Computed values

According to r2SCAN with HSE06 band edges, antisite Pd on the Nb sublattice (PdNb) in Nb2Pd3Se8 (Pbam, #55) (defect formation energy minimized over growth conditions) has a formation energy (charge +1, Fermi level at VBM) of 1.53 eV, a formation energy (charge 0, Fermi level at VBM) of 1.71 eV, a formation energy (charge -1, Fermi level at VBM) of 2.44 eV, a formation energy (charge -2, Fermi level at VBM) of 3.67 eV and a formation energy (charge -3, Fermi level at VBM) of 5.01 eV.